Q: What does r2SCAN give for monticellite (CaMgSiO$_4$)?
A: The effective mass of holes in the a direction is 3.7 mₑ, the effective mass of holes in the b direction is 4.7 mₑ and the m$_h$* along c is 8.9 mₑ.

Q: What does r2SCAN give for VNi2Ir8 in C2/m?
A: The lightness (L*) is 88, the CIE 1976 a* coordinate is 0.00, the CIELAB b* is 1 and the metric chroma C*$_{ab}$ is 1.

Task: estimate the HSE06 result for Cd1 Mg7 S6 Se2 in P3m1 (+3% biaxial strain in the (0001) plane).
Answer: lattice parameter a 4.195 Å, c 25.98 Å, mass per unit volume 2.655 g/cm^3, average nearest-neighbor distance ⟨d$_{NN}$⟩ 2.486 Å, minimum first-shell coordination distance d$_{min}$ of Cd 2.558 Å and first-shell Cd bond distance (max.) 2.565 Å

Task: estimate the r2SCAN result for Ca3 Ga2 Ni4 in C2/m.
Answer: interband contribution to ε$_2$ at 0.5 eV 67, interband contribution to ε$_2$ at 0.75 eV 44, interband contribution to ε$_2$ at 1 eV 21, interband contribution to ε$_2$ at 1.25 eV 16, interband contribution to ε$_2$ at 1.5 eV 16 and interband contribution to ε$_2$ at 2 eV 13

Q: What does r2SCAN give for Pt3 Rh4 W2 in C2/m?
A: The 5d-projected local density of states at the Fermi level per eV per tungsten atom is 0.82, the 4d-projected local density of states at the Fermi level per eV per rhodium atom is 0.98 and the 5d-projected local density of states at the Fermi level per eV per platinum atom is 0.57.

Task: estimate the r2SCAN+rVV10 shifted to the HSE06 gap result for Ce1 Na1 Se2 in R$\bar{3}$m.
Answer: refractive index perpendicular to the c axis at 589 nm 2.28 and n$_c$(589 nm) 2.15

Q: What does PBEsol give for K3HfNb2O9 in P-3m1?
A: The average DOS within approximately ±0.4 eV of the Fermi level is 0.388 states/eV per atom.

Q: What does r2SCAN+U give for Bi1 Cs1 Cu1 F6 in P1?
A: The Bi quadrupolar coupling constant C$_Q$ (absolute value) is 233 MHz, the highest ν$_{NQR}$(Bi) is 38.6 MHz, the EFG V$_{zz}$ (Cu) is -21.1 ×10²¹ V/m², the copper electric field gradient (EFG) asymmetry parameter is 0.02, the Cu quadrupolar coupling constant C$_Q$ (absolute value) is 112 MHz and the highest ν$_{NQR}$(Cu) is 56.1 MHz.

Q: What does r2SCAN+rVV10 give for Ba4 Sr1 Te5 in I4/mmm?
A: The density-of-states mass of conduction electrons is 0.71 mₑ, the conduction band effective density of states N$_c$ at 300 K is 1.5e+19 per cm³, the E$_{CB2}$ − E$_{CB1}$ is 0.10 eV, the effective mass of holes is 0.68 mₑ, the effective hole mass for density of states calculations is 1.6 mₑ and the N$_V$ (300 K) is 5e+19 per cm³.

Task: estimate the r2SCAN+rVV10 result for Hg5 I2 in C2/m.
Answer: 5d orbital population per Hg atom (occupied states) 10, occupied Hg 5d band center relative to the valence band maximum -5.98 eV, 5p orbital population per I atom (occupied states) 5.5 and occupied I 5p band center relative to the valence band maximum -2.06 eV

Q: What does r2SCAN give for Ca1 Mg5 Sn6 in C2/m?
A: The lightness (L*) is 84, the CIE 1976 a* coordinate is 2, the CIELAB b* is -4 and the metric chroma C*$_{ab}$ is 4.

Task: estimate the r2SCAN result for Ge1 Rh4 Sn3 in Pm.
Answer: lightness (L*) 78, CIE 1976 a* coordinate -1, CIELAB b* 6 and metric chroma C*$_{ab}$ 7